Computed values

- Sr2CrMoO6 in P21/c: r2SCAN+U hole effective mass perpendicular to the ab plane 1.7 m₀, m*<sub>h</sub>,b 5.3 m₀, m*<sub>h</sub>,a 7.6 m₀
- BaSrAu4 in Immm: DFT (r2SCAN) interband imaginary permittivity ε″ at 3 eV 6.1, interband imaginary permittivity ε″ at 5 eV 5.0
- ScInTe3 in Cmc21, Te on In's site: r2SCAN+rVV10 with HSE06 band edges ZPL energy for hole capture by the -1 charge state 0.59 eV, lattice reorganization energy λ (h⁺ capture, initial q = -1) 0.35 eV, ⟨ħω⟩ (h⁺ capture, initial q = -1) 12 meV, lower-bound estimate of the Huang–Rhys parameter S for hole trapping in charge state -1 28.6, classical barrier ΔE<sub>b</sub> for non-radiative hole capture in the -1 charge state 0.04 eV
- rhombohedral ZnNiLaSi in R3m, with the lattice vectors of LaNiZnAl: hybrid DFT (HSE06) calculated E<sub>gap</sub> 0.00 eV